Calculated properties

Within LDA, interstitial F in Ca4Ni3(CN)2C (C2/m) is found to have a binding energy of one added F atom of 4.71 eV, a volume that one added F atom takes up of 15.8 Å³ and a change of the cell's net moment with one F atom added of 0.00 μB.